DFT results

r2SCAN+rVV10 with HSE06 band edges predicts that N substituting for Te (N_Te) in S1 Sr3 Te2 [No. 139] has a trap level E_t − E_v (−/0) of 1.08 eV and a trap depth E_c − E_t (−/0) of 1.43 eV.

DD-RSH-CAM gives Sn substituting for In (Sn_In) in In2 O5 Sr2 [No. 12] a trap level E_t − E_v (0/+) of 4.15 eV and a trap depth E_c − E_t (0/+) of 0.02 eV.

r2SCAN with HSE06 band edges gives K vacancy in K2GeF6 [P-3m1] (remark: further charges may be stable) a trap level E_t − E_v (−/0) of 2.54 eV and a trap depth E_c − E_t (−/0) of 6.21 eV.

r2SCAN+rVV10 with HSE06 band edges gives a Se-on-As antisite defect (Se_As) in As4 Ga4 Hg1 Se1 [No. 160] (site 3a at 0 0 0.05) a trap level E_t − E_v (0/+) of 0.98 eV and a trap depth E_c − E_t (0/+) of 0.00 eV.

HSE06 predicts that Cl on S's site next to a vacancy of W in 2H-WS2 [P63/mmc] (remark: Cl_S–v_W(-3) may not be converged; at or just beyond a band edge in HSE06) has a trap level E_t − E_v (3−/2−) of 1.52 eV and a trap depth E_c − E_t (3−/2−) of -0.01 eV.

HSE06 predicts that an interstitial Cu atom (Cu_i) in amorphous lanthanum-hafnium-oxygen (18.2 at.% La, 18.2 at.% Hf and 63.6 at.% O) (mean over sites) (remark: this method failed its lab check; a learned potential made the glass) has a trap level E_t − E_v (−/0) of 3.76 eV, a trap depth E_c − E_t (−/0) of 1.57 eV, a trap level E_t − E_v (−/+) of 4.21 eV and a trap depth E_c − E_t (−/+) of 1.12 eV.

HSE06 predicts that an interstitial H atom (H_i) in O2 Rb1 Sm1 [No. 166] (remark: 4f levels left out) has a trap level E_t − E_v (−/+) of 3.61 eV and a trap depth E_c − E_t (−/+) of 1.32 eV.

r2SCAN with HSE06 band edges predicts that a missing Dy atom (v_Dy) in half-Heusler DyNiBi (remark: further charges may be stable; 4f levels left out) has a trap level E_t − E_v (3−/2−) of 0.11 eV and a trap depth E_c − E_t (3−/2−) of 0.20 eV.